Computed values

Within r²SCAN+rVV10 with HSE06 band edges, MoS2 on MoTeSe (remark: this method failed a lab check: barrier for holes) is found to have a valence-band offset (MoTeSe minus MoS2) of 0.459 eV.

1L-zirconium disulfide/1L-tungsten diselenide was studied in r²SCAN+rVV10 with HSE06 band edges (remark: this method failed a lab check: barrier for holes), where its valence-band offset (WSe2 minus ZrS2) equals 1.683 eV.